First-principles data

| Formula | Symmetry | Functional | Result |
|---|---|---|---|
| orthorhombic NiPSe | #31 | HISS | unit cell volume (Z = 2) 93.19 Å³ |
| orthorhombic Al5As3S3 | #25 | DFT-r2SCAN | conventional cell volume (11 atoms) 251.6 Å³ |